Computed values

[r2SCAN+rVV10] inverse perovskite PbNd3N: wavelength at the reflectance minimum = 480 nm, reflectance at the local minimum of the reflection spectrum = 40 %
[r2SCAN+rVV10] PdPtAuTe4 (Imma): wavelength at the reflectance minimum = 570 nm, reflectance at the local minimum of the reflection spectrum = 46 %
[DFT-r2SCAN] Al6GaAu2 (Immm): wavelength at the reflectance minimum = 720 nm, reflectance at the local minimum of the reflection spectrum = 35 %
[DFT-r2SCAN] Ba6Pd2Ag (P-31m): wavelength at the reflectance minimum = 420 nm, reflectance at the local minimum of the reflection spectrum = 29 %
[DFT-r2SCAN] Ru3ThY2 (P-3m1): wavelength at the reflectance minimum = 440 nm, reflectance at the local minimum of the reflection spectrum = 43 %
[DFT-r2SCAN] Sc4GeTe2Se (P2/m): wavelength at the reflectance minimum = 420 nm, reflectance at the local minimum of the reflection spectrum = 31 %
[r2SCAN+rVV10] Ti4HfSe10 (P-3m1): wavelength at the reflectance minimum = 480 nm, reflectance at the local minimum of the reflection spectrum = 28 %
[DFT-r2SCAN] AuIrSr2C (P4/mmm): wavelength at the reflectance minimum = 410 nm, reflectance at the local minimum of the reflection spectrum = 31 %
[DFT-r2SCAN] Sr3Al3Si2 (Cmcm): wavelength at the reflectance minimum = 740 nm, reflectance at the local minimum of the reflection spectrum = 42 %
[DFT-r2SCAN] Ir2La3 (R-3c): wavelength at the reflectance minimum = 650 nm, reflectance at the local minimum of the reflection spectrum = 40 %
[DFT-r2SCAN] PbAl5Ba5 (P-6m2): wavelength at the reflectance minimum = 480 nm, reflectance at the local minimum of the reflection spectrum = 47 %
[r2SCAN+rVV10] zirconium monofluoride (ZrF) (R-3m): wavelength at the reflectance minimum = 540 nm, reflectance at the local minimum of the reflection spectrum = 32 %
[DFT-r2SCAN] Rh6ZrHf (P4/mmm): wavelength at the reflectance minimum = 520 nm, reflectance at the local minimum of the reflection spectrum = 39 %
[DFT-r2SCAN] Ti3Ni4Al2 (P-3m1): wavelength at the reflectance minimum = 660 nm, reflectance at the local minimum of the reflection spectrum = 46 %
[DFT-r2SCAN] Hf8C4N (R-3m): wavelength at the reflectance minimum = 420 nm, reflectance at the local minimum of the reflection spectrum = 36 %
[DFT-r2SCAN] Sn2InHf9 (P4/mmm): wavelength at the reflectance minimum = 390 nm, reflectance at the local minimum of the reflection spectrum = 48 %